PBEsol, harmonic gives ilmenite-type CuVO3 [R-3] a PBEsol first phonon gap edge ratio (upper/lower, 1 if gapless) of 1.04, a PBEsol zero-point energy of 64.6 meV atom⁻¹, a harmonic lattice entropy at 298 K from PBEsol phonons of 99.0 J/(mol K) and a volumetric heat capacity at 298 K (PBEsol, harmonic approximation) of 3.304 MJ/(m³·K).
PBEsol, harmonic gives CeCoAl4 [Pmma] a PBEsol first phonon gap edge ratio (upper/lower, 1 if gapless) of 1.19, a PBEsol zero-point energy of 42.1 meV atom⁻¹ and a harmonic lattice entropy at 298 K from PBEsol phonons of 159.0 J/(mol K).
PBEsol, harmonic predicts that Mg2Nb2O7 [C2/m] has a PBEsol first phonon gap edge ratio (upper/lower, 1 if gapless) of 1.25, a PBEsol zero-point energy of 67.6 meV atom⁻¹ and a harmonic lattice entropy at 298 K from PBEsol phonons of 230 J/(mol K).
PBEsol, harmonic gives NbRuSi2 [Pnma] a PBEsol first phonon gap edge ratio (upper/lower, 1 if gapless) of 1.11, a PBEsol zero-point energy of 46.8 meV atom⁻¹ and a harmonic lattice entropy at 298 K from PBEsol phonons of 97.6 J/(mol K).
PBEsol, harmonic predicts that pyrochlore neodymium iridate (Nd2Ir2O7) has a PBEsol first phonon gap edge ratio (upper/lower, 1 if gapless) of 1, a PBEsol zero-point energy of 63.7 meV atom⁻¹ and a harmonic lattice entropy at 298 K from PBEsol phonons of 230 J/(mol K).
PBEsol, harmonic predicts that Li5Ni4GaTi2O12 [C2] has a PBEsol first phonon gap edge ratio (upper/lower, 1 if gapless) of 1, a PBEsol zero-point energy of 64.9 meV atom⁻¹, a harmonic lattice entropy at 298 K from PBEsol phonons of 413 J/(mol K) and a volumetric heat capacity at 298 K (PBEsol, harmonic approximation) of 3.77 MJ/(m³·K).
PBEsol, harmonic gives Mg3MnO4 [I4/mmm] a PBEsol first phonon gap edge ratio (upper/lower, 1 if gapless) of 1, a PBEsol zero-point energy of 64.1 meV atom⁻¹, a harmonic lattice entropy at 298 K from PBEsol phonons of 134.4 J/(mol K) and a volumetric heat capacity at 298 K (PBEsol, harmonic approximation) of 3.37 MJ/(m³·K).
PBEsol, harmonic predicts that pyrite-type zinc diselenide (ZnSe2) [Pa-3] has a PBEsol first phonon gap edge ratio (upper/lower, 1 if gapless) of 1.413, a PBEsol zero-point energy of 24.7 meV atom⁻¹ and a harmonic lattice entropy at 298 K from PBEsol phonons of 117.6 J/(mol K).
PBEsol, harmonic predicts that HfB2O5 [P21/c] has a PBEsol first phonon gap edge ratio (upper/lower, 1 if gapless) of 1.02, a PBEsol zero-point energy of 109.8 meV atom⁻¹ and a harmonic lattice entropy at 298 K from PBEsol phonons of 88.8 J/(mol K).
PBEsol, harmonic gives GdNi7O12 [Im-3] a PBEsol first phonon gap edge ratio (upper/lower, 1 if gapless) of 1.02, a PBEsol zero-point energy of 67.6 meV atom⁻¹ and a harmonic lattice entropy at 298 K from PBEsol phonons of 362 J/(mol K).
PBEsol, harmonic gives PbPtTe [P213] (element: Te) a PBEsol first phonon gap edge ratio (upper/lower, 1 if gapless) of 1.13, a PBEsol zero-point energy of 20.3 meV atom⁻¹, a harmonic lattice entropy at 298 K from PBEsol phonons of 130.2 J/(mol K), a normalized first moment of the Te partial phonon DOS (PBEsol) of 130 1/cm, a mean force constant of Te (PBEsol) of 138 N/m and a Te RMS thermal displacement per Cartesian direction at 0 K from PBEsol of 0.0347 Å.
PBEsol, harmonic gives Ni (nickel) [P63/mmc] a PBEsol first phonon gap edge ratio (upper/lower, 1 if gapless) of 1, a PBEsol zero-point energy of 39.4 meV atom⁻¹ and a harmonic lattice entropy at 298 K from PBEsol phonons of 26.6 J/(mol K). Experimentally, Ni (Fm-3m) has a standard entropy of 30 J/(mol K) (298 K, Debye extrapolation below 15 K, heat capacity integration).
PBEsol, harmonic gives Ag2TiO3 [C2/c] a PBEsol first phonon gap edge ratio (upper/lower, 1 if gapless) of 1, a PBEsol zero-point energy of 51.4 meV atom⁻¹ and a harmonic lattice entropy at 298 K from PBEsol phonons of 173.4 J/(mol K).
PBEsol, harmonic gives hexagonal osmium monoboride (OsB) a PBEsol first phonon gap edge ratio (upper/lower, 1 if gapless) of 1.99, a PBEsol zero-point energy of 72.5 meV atom⁻¹ and a harmonic lattice entropy at 298 K from PBEsol phonons of 36.2 J/(mol K).
PBEsol, harmonic predicts that MnFe4Si3 [Amm2] has a PBEsol first phonon gap edge ratio (upper/lower, 1 if gapless) of 1, a PBEsol zero-point energy of 49.3 meV atom⁻¹ and a harmonic lattice entropy at 298 K from PBEsol phonons of 184.8 J/(mol K).
PBEsol, harmonic predicts that Ba4In10Sn13 [I-43m] (element: Ba) has a PBEsol first phonon gap edge ratio (upper/lower, 1 if gapless) of 1, a PBEsol zero-point energy of 17.1 meV atom⁻¹, a harmonic lattice entropy at 298 K from PBEsol phonons of 1423 J/(mol K), a normalized first moment of the Ba partial phonon DOS (PBEsol) of 28 1/cm, a mean force constant of Ba (PBEsol) of 9 N/m and a Ba RMS thermal displacement per Cartesian direction at 0 K from PBEsol of 0.0788 Å.